| compound | symmetry | functional | result |
|---|---|---|---|
| AgCl8K3Mn2 | P-3m1 | r2SCAN+U+rVV10 shifted to the HSE06 gap | ordinary refractive index at 589 nm 1.68; refractive index along the c axis at 589 nm 1.73 |
| FeTaTe2 | Cm | r2SCAN+rVV10 shifted to the HSE06 gap | refractive index at 5° from [001] at a wavelength of 589 nm 3.17; real part of the refractive index for E ∥ b at 589 nm 3.78; refractive index at 589 nm nearly normal to the bc plane 4.05 |
| MgPo2Zn | I-42d | r2SCAN shifted to the HSE06 gap with spin–orbit coupling | ordinary refractive index at 589 nm 3.44; refractive index along the c axis at 589 nm 3.45 |
| As2GeSe4 | R-3m | r2SCAN+rVV10 shifted to the HSE06 gap | ordinary refractive index at 589 nm 5.26; refractive index along the c axis at 589 nm 7.94 |
| AsLa3S6 | Cmc21 | r2SCAN+rVV10 shifted to the HSE06 gap | refractive index along the a axis at 589 nm 2.67; real part of the refractive index for E ∥ b at 589 nm 2.69; refractive index along the c axis at 589 nm 2.72 |
| Br6Li2W | R-3 | r2SCAN+U+rVV10 shifted to the HSE06 gap | ordinary refractive index at 589 nm 2.32; refractive index along the c axis at 589 nm 2.19 |
| Ca2CmNbO6 | Pc | r2SCAN shifted to the HSE06 gap | refractive index at 15° from [001] at a wavelength of 589 nm 2.05; real part of the refractive index for E ∥ b at 589 nm 2.08; index of refraction at 589 nm along a principal axis tilted 20° from a 2.09 |
| C9H10F6O5 | P21 | r2SCAN+rVV10 shifted to the HSE06 gap | real part of the refractive index for E ∥ b at 589 nm 1.48; refractive index at 4° from [001] at a wavelength of 589 nm 1.49; refractive index at 589 nm nearly normal to the bc plane 1.51 |
| K2SrPbO4 | P2/m | r2SCAN shifted to the HSE06 gap | refractive index at 37° from [001] at a wavelength of 589 nm 1.96; real part of the refractive index for E ∥ b at 589 nm 2.06; index of refraction at 589 nm along a principal axis tilted 19° from a 2.10 |
| C6Cs2FeKN6 | P21/c | r2SCAN shifted to the HSE06 gap | refractive index at 5° from [001] at a wavelength of 589 nm 1.59; real part of the refractive index for E ∥ b at 589 nm 1.60; refractive index at 589 nm nearly normal to the bc plane 1.60 |
| Ca2VN3 | Cmce | r2SCAN shifted to the HSE06 gap | refractive index along the a axis at 589 nm 2.85; real part of the refractive index for E ∥ b at 589 nm 2.72; refractive index along the c axis at 589 nm 2.77 |
| FeMnO6Ti2 | P1 | r2SCAN+U shifted to the HSE06 gap | refractive index (589 nm, nearly ⊥ ab plane) 2.35; index of refraction at 589 nm along a principal axis tilted 29° from b 2.49; index of refraction at 589 nm along a principal axis tilted 3° from a 2.50 |
| As2Br2Rb5 | Cmce | r2SCAN+rVV10 shifted to the HSE06 gap | refractive index along the a axis at 589 nm 2.09; real part of the refractive index for E ∥ b at 589 nm 2.27; refractive index along the c axis at 589 nm 2.27 |
| Cs2(NO2)(NO3) | Ima2 | r2SCAN shifted to the HSE06 gap | refractive index along the a axis at 589 nm 1.60; real part of the refractive index for E ∥ b at 589 nm 1.68; refractive index along the c axis at 589 nm 1.54 |
| Pb2S4U | Pbam | r2SCAN+rVV10 shifted to the HSE06 gap | refractive index along the a axis at 589 nm 3.15; real part of the refractive index for E ∥ b at 589 nm 2.91; refractive index along the c axis at 589 nm 3.16 |
| Bi2Li8O10Pd | C2/m | r2SCAN shifted to the HSE06 gap | real part of the refractive index for E ∥ b at 589 nm 2.08; index of refraction at 589 nm along a principal axis tilted 18° from a 2.12; refractive index at 34° from [001] at a wavelength of 589 nm 2.36 |